Simulation summary

Formula & Space group & Case & Theory & Remark & Result \\
\hline
Gd2S3-type Sc2O3 & Pnma & (100) surface & r2SCAN & - & surface formation energy 0.80 J m⁻² \\
H2 Na1 Np1 O4 & P2₁2₁2₁ & - & r2SCAN & - & magnetic moment per atom 0.25 μB/atom \\
manganese metal (Mn) & I-43m & dilute Si impurity & r2SCAN & it replaces Mn & dissolution energy from the elemental solute -1.01 eV; volume change -4.6 Å³ per solute atom \\
ZrTi3As2P2 & P3m1 & - & r2SCAN & - & E_form -1.29 eV atom⁻¹ \\
AuCuF6 & R-3 & - & LDA & doubtful: the gap is so narrow that the bands may be crossed or inverted & calculated band gap 0.09 eV \\
MnTaO3F & P-1 & - & r2SCAN+U & - & elastic constant C11 242 GPa; elastic constant C12 67.0 GPa; elastic constant C13 99.7 GPa; elastic constant C22 177 GPa; elastic constant C23 67.2 GPa; elastic constant C33 265 GPa \\
ScIr2Al & Fm-3m & - & r2SCAN & - & wavelength of the dip in reflectivity 430 nm; reflectivity at the bottom of the spectral dip 29 % \\
Al16 Fe3 Y4 & P4/mmm & - & r2SCAN & - & yttrium electric field gradient (V_zz) 1.84 ×10²¹ V/m²; (V_xx − V_yy)/V_zz at the Y site 0.52 \\